Compound; Space group; Functional; Result
La2CSe; P63/mmc, no. 194; PET-OMAD-S (machine-learned potential); lowest optical-branch frequency at the BZ center (negative for an imaginary mode) -72.29 cm^-1
KCa4(BO3)3; Ama2, no. 40; DFT-r2SCAN; "refractive index n_a (E ∥ a) 1.721; refractive index for light polarized along the b axis 1.715; index of refraction for c-polarized light 1.753"
InGa2Si; Pmmm, no. 47; DFT-PBEsol; formation energy per atom 0.14 eV per atom
Na2C2O4N8·3H2O; C2, no. 5; DFT-r2SCAN; "average Bader volume of Na 8.4 Å3; average Bader volume of C 5.7 Å3; average Bader volume of O 17.2 Å3; average Bader volume of N 11.9 Å3; average Bader volume of H 2.0 Å3"